| Crystal | Functional | Remark | Interfacial work of separation [J m⁻²] |
|---|---|---|---|
| Cmcm CrB(010) on R-3m Bi2Se3(0001) | r2SCAN+rVV10 | this method failed a lab check: work of separation | 1.84 |